Calculated properties

When Fm-3m LiCl(100) on P41212 SiO2(100), fit 2 is calculated with r2SCAN+rVV10 with HSE06 band edges, the valence offset (film less substrate) is 0.916 eV and the conduction offset (film less substrate) is 1.25 eV.
We ran r2SCAN on DyRh5Si3 (space group P63/m) and found that its mean Bader basin volume (Dy) is 15.2 Å³, its mean Bader basin volume (Rh) is 17.2 Å³ and its mean Bader basin volume (Si) is 10.8 Å³.
We ran r2SCAN+rVV10 on K2TlInCl4 (space group P2/m) and found that its electron density of states mass is 0.50 m_e, its effective density of conduction states at 300 K is 8.9e+18 per cm³, its distance to the next conduction band is 0.26 eV, its hole mass is 6.7 m_e, its hole density of states mass is 9.2 m_e and its effective density of valence states at 300 K is 7e+20 per cm³.
When an As-site vacancy in BeSnAsP (space group I2₁2₁2₁, #24) is calculated with r2SCAN with HSE06 band edges, the zero phonon line (hole capture at charge -1) is 0.87 eV, the relaxation energy (hole capture at charge -1) is 0.18 eV, the mean phonon energy (hole capture at charge -1) is 27 meV, the lower bound on the Huang Rhys factor (hole capture at charge -1) is 6.6, the classical barrier to nonradiative capture (hole capture at charge -1) is 0.67 eV and the emission peak if radiative (hole capture at charge -1) is 0.69 eV.
When ZrSnPtSe₆ (space group P3m1, #156) is calculated with rVV10, the bulk modulus is 40 GPa.
When KrF₂ (krypton difluoride) (space group P4₂/mnm, #136) (at a pressure of 4 GPa) is calculated with r2SCAN+D3(BJ), the computed smallest direct gap is 3.394 eV.
We ran r2SCAN+U on A-site-ordered perovskite NdCu₃Fe₄O₁₂ and found that its elastic constant (C11) is 349 GPa, its elastic constant (C12) is 139 GPa and its elastic constant (C44) is 104 GPa.
We ran r2SCAN on a (010) slab of Sr₂FeNbO₆ (strontium iron niobate) (space group P2₁/c, #14) (11.1 Å thick) (remark: not the ground state) and found that its largest spin moment on one atom is 3.971 μB.
When 1L Bi₂Te₃ in contact with Cu (100) is calculated with r2SCAN+rVV10, the unrelaxed work of separation is 1.15 J/m², the spacing is 2.30 Å, the work function of the contact is 4.64 eV and the change of vacuum level on adding the sheet is -0.304 eV.
We ran r2SCAN+rVV10 on C₁₁H₁₄BCoF₄ (space group Cc, #9) and found that its energy above hull is 112 meV/atom, its cohesive energy is 4.80 eV/atom and its density is 1.79 g/cm³.
When ScAlO₃ (scandium aluminate) (space group P6₃mc, #186) is calculated with HSE06, the computed band gap is 5.83 eV.
We ran HSE06 + spin-orbit coupling on Zn₂SnSiAs₄ (space group I4̄, #82) and found that its undoped Seebeck coefficient with scattering by density of states (900 K) is -700 μV/K.
When holes in Ag₃PS₄ (silver thiophosphate) (space group Pmn2₁, #31) is calculated with HSE06 + spin-orbit coupling, the Seebeck coefficient at 600 K (doping 1e+18 per cm³) is 612 μV/K, the Seebeck coefficient at 600 K (doping 1e+19 per cm³) is 415 μV/K, the Seebeck coefficient at 600 K (doping 1e+20 per cm³) is 226 μV/K and the Seebeck coefficient at 600 K (doping 1e+21 per cm³) is 86 μV/K.
We ran r2SCAN on YNi5B2 (space group Immm) and found that its interband ε2 (3 eV) is 12 and its interband ε2 (5 eV) is 5.3.
When AgCoCr4Se8 (space group F-43m) is calculated with r2SCAN, the computed band gap is 0.00 eV.
When YB (space group R3̄m, #166) is calculated with r2SCAN+rVV10, the interband ε2 (0.5 eV) is 63, the interband ε2 (0.75 eV) is 16, the interband ε2 (1 eV) is 11, the interband ε2 (1.25 eV) is 12, the interband ε2 (1.5 eV) is 15 and the interband ε2 (2 eV) is 9.9.